Computed values

Zr4Mo2In3C3 [#15] | r²SCAN | average Zr Bader charge 1.60 e | average Mo Bader charge 0.67 e | average In Bader charge -0.68 e | average C Bader charge -1.90 e
Sc4CoPt [#15] | r²SCAN | average Sc Bader charge 1.34 e | average Co Bader charge -2.32 e | average Pt Bader charge -3.04 e
NiSn4 [#70] | r²SCAN | average Ni Bader charge -0.42 e | average Sn Bader charge 0.10 e
NpBrCl2 [#9] | r²SCAN+U | average Np Bader charge 2.09 e | average Br Bader charge -0.66 e | average Cl Bader charge -0.71 e
CaLa2In2 [#127] | r²SCAN | average Ca Bader charge 1.16 e | average La Bader charge 1.20 e | average In Bader charge -1.74 e
Sr3Al2(SeO3)6 [#167] | r²SCAN | average Sr Bader charge 1.70 e | average Al Bader charge 2.61 e | average Se Bader charge 2.05 e | average O Bader charge -1.26 e
CoNi3Cu [#160] | r²SCAN | average Co Bader charge 0.13 e | average Ni Bader charge -0.05 e | average Cu Bader charge 0.02 e
Ca4Pt7Ge6 [#229] | r²SCAN | average Ca Bader charge 1.40 e | average Pt Bader charge -0.93 e | average Ge Bader charge 0.15 e
MgZnGeO4 [#91] | r²SCAN | average Mg Bader charge 1.75 e | average Zn Bader charge 1.34 e | average Ge Bader charge 2.51 e | average O Bader charge -1.40 e
Mg2PdO4 [#74] | r²SCAN | average Mg Bader charge 1.75 e | average Pd Bader charge 1.48 e | average O Bader charge -1.24 e
NaTeF5 [Pnma] | r²SCAN | average Na Bader charge 0.92 e | average Te Bader charge 2.77 e | average F Bader charge -0.74 e
Ag3SbSe3 [P21/c] | r²SCAN | average Ag Bader charge 0.30 e | average Sb Bader charge 0.95 e | average Se Bader charge -0.62 e
C10H17NO [#2] | r²SCAN+rVV10 | average C Bader charge 0.06 e | average H Bader charge 0.05 e | average O Bader charge -0.80 e | average N Bader charge -0.71 e
Sr2RhIrO8 [P-1] | r²SCAN | average Sr Bader charge 1.67 e | average Rh Bader charge 1.75 e | average Ir Bader charge 2.43 e | average O Bader charge -0.94 e
CsPuSnI6 [#149] | r²SCAN+U | average Cs Bader charge 0.86 e | average Pu Bader charge 1.80 e | average Sn Bader charge 1.02 e | average I Bader charge -0.61 e
Ti2BiSb [#57] | r²SCAN | average Ti Bader charge 1.22 e | average Bi Bader charge -1.10 e | average Sb Bader charge -1.34 e
Sc2NbN3 [#62] | r²SCAN | average Sc Bader charge 1.81 e | average Nb Bader charge 1.96 e | average N Bader charge -1.86 e
Y10RhCd3 [P63/mmc] | r²SCAN | average Rh Bader charge -3.10 e | average Cd Bader charge -2.03 e
Y6GeAs3S2 [#12] | r²SCAN | average Y Bader charge 1.80 e | average Ge Bader charge -2.04 e | average As Bader charge -1.88 e | average S Bader charge -1.56 e
FrRbCu2Te2 [Cm] | r²SCAN+rVV10 | average Fr Bader charge 0.74 e | average Rb Bader charge 0.80 e | average Cu Bader charge 0.09 e | average Te Bader charge -0.86 e
CaFe3(CO3)4 [R3] | r²SCAN+U | average Ca Bader charge 1.67 e | average Fe Bader charge 1.56 e | average C Bader charge 2.38 e | average O Bader charge -1.32 e
BaAgS5 [#15] | r²SCAN+rVV10 | average Ag Bader charge 0.42 e | average Ba Bader charge 1.52 e | average S Bader charge -0.39 e
Ba2B10O17 [#2] | r²SCAN | average Ba Bader charge 1.71 e | average B Bader charge 2.44 e | average O Bader charge -1.64 e
Sr2Pt3ZnAl4 [#115] | r²SCAN | average Sr Bader charge 1.40 e | average Pt Bader charge -2.83 e | average Zn Bader charge -0.73 e | average Al Bader charge 1.61 e